r²SCAN predicts that Hf3AuC2 (space group P6_3/mmc) has a DOS at the Fermi level (SOC included) of 0.53 per eV per atom. r²SCAN gives Nb5Si3 (space group I4/mcm) a pressure coefficient dω/dp of the highest optical phonon of 3.3 cm-1/GPa, a Grüneisen constant of the highest-frequency vibration of 1.41, a minimum mode Grüneisen parameter for frequencies at or above 50 cm-1 of 1.01 and a bulk modulus B of 204 GPa. r²SCAN predicts that SrCo2Ga9 (space group P6/mmm) has a ratio of absorption cross-section to particle volume for a small sphere suspended in water at wavelengths of 400 to 700 nm of 9.4 μm²/μm³ and a ratio of absorption cross-section to particle volume for a small sphere suspended in water at wavelengths of 700 to 1350 nm of 2.6 μm²/μm³. PBEsol gives BeMgSn2P4 (space group I-42m) (fixed BeMgSn2As4 cell) a lowest zone-center optical phonon frequency (negative if imaginary) of 89.07 cm⁻¹. r²SCAN predicts that the (211) facet of W5Mo4 (space group I4/mmm) has a surface energy per unit area of 3.56 J m-2. r2SCAN+rVV10 gives Cs3PCl7 (space group P4/mbm) an atomic volume of 30.9 Å^3/atom. r2SCAN with HSE06 band edges predicts that Sn on Ca's site in CaSnF6 (space group R-3) (in the growth that favours it most) (remark: further charges may be stable) has a formation energy with the Fermi level at midgap of -0.46 eV. r²SCAN gives Zr3ON3 (space group I-43m) a theoretical density of 5.72 g/cc, a decomposition energy ΔEd (compound minus competing phases) of 106 meV per atom, a cohesive energy of the solid of 7.07 eV per atom and a D(EF) of 0.17 per eV per atom. PBEsol predicts that Ag2SnSSe2 (space group Cmc21) (+2.25% shear strain between [010] and [100]) has an E_strain of 0.497 meV per atom and a shearing stress of 0.277 GPa. r²SCAN predicts that Zn4SeS3 (space group R3m) has an energy above the convex hull of 10 meV per atom, a cohesive energy of the solid of 3.10 eV per atom and a theoretical density of 4.46 g/cc. r2SCAN and r2SCAN+rVV10 predicts that AgCdInS3 (space group Cm) has an optical dielectric constant of 6.39, an ionic dielectric constant ε_ion of 3.23, a refractive index (RI) of 2.53, a birefringence δ of 0.022, a sub-bandgap reflectance of 0.188 and an electronic part of the polarisability (αel) of 22.6 Å³ per formula unit. r2SCAN with HSE06 band edges gives a substitutional titanium impurity at the aluminum site in Ba2Al2O5 (space group Imma) (at (0, 0, 0) on Wyckoff site 4a, growth optimized to form this defect) (remark: The perfect crystal gains by a distortion that a defect or a carrier set off in another calculation, so it is probably unstable at 0 K, and these numbers are for the undistorted form; Its formation energy is below zero at every Fermi level, so either the crystal takes up this defect in bulk, or a competing phase that would limit it isn't listed) a formation energy (charge +1, Fermi level at VBM) of -3.97 eV and a formation energy (charge -1, Fermi level at VBM) of 3.41 eV. r²SCAN gives MgTl2Cl4 (space group C2/m) a hole conductivity effective mass (directional harmonic mean) of 1.022 m_0. r²SCAN predicts that La4Pd3Ag (space group Pmm2) has a shortest La–Pd bond length of 2.97 Å, a shortest Pd–Ag bond length of 3.00 Å and a Pd–Pd nearest-neighbor distance of 3.06 Å. r²SCAN predicts that a neutral vacant nitrogen site in TiNbWN3 (space group P-6) (supercell size: 36 atoms) has an average nearest-neighbor outward relaxation at the defect site of 0.015 Å and a maximum host-atom displacement Δr_max of 0.041 Å. r2SCAN with HSE06 band edges predicts that a substitutional iron impurity at the titanium site in Ruddlesden–Popper Nd2Ti2O5S2 (under the most favorable growth conditions for the defect) (remark: further charges may be stable) has a formation energy (charge -1, Fermi level at VBM) of 2.20 eV and a formation energy (charge -2, Fermi level at VBM) of 3.70 eV. r²SCAN predicts that Ca4In3Ge4 (space group C2/m) has an unscreened Drude plasma frequency ħω_p of 2.76 eV, a minimum principal-axis bare plasma energy ħω_p,min of 2.37 eV, a lowest plasmon energy of 12.81 eV, a solar absorptance of an opaque sample of 46 %, a luminous transmittance of a 10 nm thick film of 20 % and a spectral extent of optical hyperbolicity of 0.00 eV. HSE06 with spin–orbit coupling gives free carriers (electrons) in C10H16Ag2I4N4 (space group P-1) a Seebeck coefficient at 900 K and a carrier concentration of 1e+18 cm⁻³ of -709 uV/K, a Seebeck coefficient at 900 K and a carrier concentration of 1e+19 cm⁻³ of -511 uV/K, a Seebeck coefficient at 900 K and a carrier concentration of 1e+20 cm⁻³ of -313 uV/K and a Seebeck coefficient at 900 K and a carrier concentration of 1e+21 cm⁻³ of -118 uV/K. r²SCAN predicts that Mo5PtAl2 (space group P-4m2) has an electron-phonon resistivity at 300 K of 70.3 μΩ cm. HSE06 predicts that a substitutional barium impurity at the potassium site in K3ErSi3O8(OH)2 (space group Pnma) (crystallographic site 4c, frac. coords. [0.13, 0.25, 0.08]) (remark: 4f levels left out) has a charge-state transition level (1+/0) referenced to the VBM of 6.44 eV and a charge-state transition level (1+/0) under the CBM of 0.10 eV. r2SCAN+rVV10 gives Tl3Cu2PaS6 (space group C2/m) a computed band gap of 0.00 eV. PBEsol+DMFT gives D022 NbAl3 (space group I4/mmm) (+2.25% shear strain between [100] and [001]) a max. long-lived d moment (PM state) of 0.058 μB, a largest instantaneous d-electron local moment of 1.699 μB and a m*/m_band of 1.084. r2SCAN+rVV10 shifted to the HSE06 gap gives BaTaSbS6 (space group P312) a computed absorption onset energy minus bandgap of 0.15 eV, a photon energy at which the direct absorption coefficient reaches 10 μm⁻¹ of 1.90 eV, an α_direct at λ = 589 nm of 17 per μm and a theoretical maximum power conversion efficiency of a 0.5 μm thick solar cell from direct absorption of 23.4 %. r2SCAN+rVV10 gives F-43m BP(110) on P42/mmc PtS(101) a W_sep of 1.35 J m-2, a shortest distance across the interface of 1.93 Å and a dipole potential step across the interface of -0.0937 eV.